Computed values

Calculations on Ag2Ti2P2S11 [Pnma] with r2SCAN+rVV10 yield a DOS-weighted average of E − E_VBM over occupied S 3p states of -3.24 eV. Calculations on Cu2HgSiS4 [I-42m] with DFT (r2SCAN) yield a DOS-weighted average of E − E_VBM over occupied S 3p states of -4.15 eV. Calculations on Rb2Na3InI6 [C2/m, No. 12] with r2SCAN+rVV10 yield a DOS-weighted average of E − E_VBM over occupied I 5p states of -1.77 eV. Calculations on CsLiTl2Br8 [R32] with r2SCAN+rVV10 yield a DOS-weighted average of E − E_VBM over occupied Br 4p states of -1.35 eV. With r2SCAN+rVV10, we obtain for InIBr [C2] a DOS-weighted average of E − E_VBM over occupied Br 4p states of -2.57 eV. With r2SCAN+rVV10, we obtain for KNa2GaI4 [P2/m, No. 10] a DOS-weighted average of E − E_VBM over occupied I 5p states of -1.63 eV. With r2SCAN+rVV10, we obtain for ZnIn2Se3S [P1, No. 1] a DOS-weighted average of E − E_VBM over occupied Se 4p states of -2.16 eV, a 3p orbital population per S atom (occupied states) of 4.8 and a DOS-weighted average of E − E_VBM over occupied S 3p states of -2.49 eV. Calculations on Sr2ZnSnSe5 [Cmc21, No. 36] with r2SCAN+rVV10 yield a DOS-weighted average of E − E_VBM over occupied Se 4p states of -2.03 eV. Calculations on In3AsSe3 [Pmn21, No. 31] with r2SCAN+rVV10 yield a DOS-weighted average of E − E_VBM over occupied As 4p states of -2.85 eV, a 4p orbital population per Se atom (occupied states) of 4.5 and a DOS-weighted average of E − E_VBM over occupied Se 4p states of -2.59 eV. With r2SCAN+rVV10, we obtain for BaAu2SiSeS3 [P1, No. 1] a DOS-weighted average of E − E_VBM over occupied Se 4p states of -3.43 eV, a 3p orbital population per S atom (occupied states) of 4.8 and a DOS-weighted average of E − E_VBM over occupied S 3p states of -3.82 eV. With r2SCAN+rVV10, we obtain for delafossite KCeS2 a DOS-weighted average of E − E_VBM over occupied S 3p states of -3.06 eV. With r2SCAN+rVV10, we obtain for Tl2YUS4 [P2/m] a DOS-weighted average of E − E_VBM over occupied U 5f states of -0.72 eV, a 3p orbital population per S atom (occupied states) of 4.6 and a DOS-weighted average of E − E_VBM over occupied S 3p states of -4.08 eV.